{"compound": "Rb4I3F", "space_group": "Pm-3m, #221", "method": "DFT-LDA", "remark": "doubtful", "hole effective mass mh* harmonically averaged over directions [m₀]": 3.455}
{"compound": "CdI2-type MgI2", "space_group": "P-3m1", "system": "-1.2% biaxial strain in the (0001) plane", "method": "DFT-LDA", "hole effective mass mh* harmonically averaged over directions [m₀]": 0.655}
{"compound": "zinc-blende silicon carbide", "system": "-2% [110] uniaxial strain", "method": "GFN1-xTB (tight binding)", "remark": "doubtful", "hole effective mass mh* harmonically averaged over directions [m₀]": 0.746, "experiment": "unstrained SiC (3C, F-43m): hole mass 0.45 m_e"}
{"compound": "CaBaHfZrO6", "space_group": "Pm", "system": "+3% uniaxial strain along [100], other dimensions held", "method": "r2SCAN meta-GGA", "remark": "doubtful", "hole effective mass mh* harmonically averaged over directions [m₀]": 1.983}
{"compound": "Ca3AsPO8", "space_group": "R3m, #160", "method": "DFT (PBEsol)", "remark": "doubtful", "hole effective mass mh* harmonically averaged over directions [m₀]": 2.304}
{"compound": "B3 beryllium sulfide", "system": "+0.8% [111] uniaxial strain", "method": "DFT-LDA", "hole effective mass mh* harmonically averaged over directions [m₀]": 0.457, "total energy per atom referenced to zero strain [meV per atom]": 0.534, "uniaxial stress (+ tensile, − compressive) [GPa]": 1.589}
{"compound": "calcite-type cadmium carbonate", "method": "DFT (PBE)", "hole effective mass mh* harmonically averaged over directions [m₀]": 1.790}
{"compound": "Al2InBN4", "space_group": "P-42m, #111", "system": "-1% [001] uniaxial strain", "method": "GLLB-SC", "hole effective mass mh* harmonically averaged over directions [m₀]": 0.544}
{"compound": "HgCdSSe", "space_group": "P3m1, #156", "method": "r²SCAN+D3(BJ)", "hole effective mass mh* harmonically averaged over directions [m₀]": 0.126}
{"compound": "HgCd2S3", "space_group": "P3m1, #156", "system": "under biaxial strain of +1% in the (0001) plane", "method": "DFT (PBEsol)", "hole effective mass mh* harmonically averaged over directions [m₀]": 0.137, "total energy per atom referenced to zero strain [meV per atom]": 1.403, "mean in-plane normal stress in the tension-positive convention [GPa]": 0.998}